Computed values

PET-OMat-S (machine-learned potential) gives Y$_4$RuNi$_3$ [P4/mmm, tetragonal] a cell volume of 155.2 Å³, a number of formula units Z of 1 and a volume per atom of 19.40 Å³.

r2SCANh predicts that Li$_2$CuSnBS$_5$ [C222$_1$, orthorhombic] has a cell volume (40 atoms) of 730.8 Å³.

PBEsol predicts that Heusler NbCo$_2$Al has a cell volume of 204.5 Å³ and a number of formula units Z of 4.

r2SCAN+U+rVV10 gives Rb2NiI5 [I4mm] a cell volume (Z = 2) of 659.0 Å³.

HSEsol predicts that half-Heusler TiPtSn has a cell volume of 229.4 Å³ and a number of atoms in the cell of 12.

PBEsol+D3(BJ) predicts that HgAlInS$_2$Te$_2$ [C2, monoclinic] has a cell volume of 382.1 Å³ and a number of formula units Z of 2.

GFN1-xTB (tight binding) gives InGa$_3$Al$_2$P$_6$ [C2, monoclinic] a cell volume of 540.7 Å³ and a number of atoms in the cell of 24.

rMS-RPBEl gives Mg$_2$SeTe [P3m1, trigonal] a cell volume of 123.9 Å³ and a number of formula units Z of 1.

PBEsol gives Y₄CaSrO₈ [F4̄3m] a cell volume of 891.3 Å³ and a number of formula units Z of 4.

rVV10 gives Ga2Al4N3Sb3 [P3m1] a cell volume (Z = 1) of 222.0 Å³.

TPSS gives IrCoNiSi$_6$ [I4mm, tetragonal] a cell volume of 244.4 Å³ and a number of atoms in the cell of 18.

r2SCAN+rVV10 gives Li$_3$La$_3$Sb$_4$ [I$\bar{4}$3d, cubic] a cell volume (40 atoms) of 1004 Å³.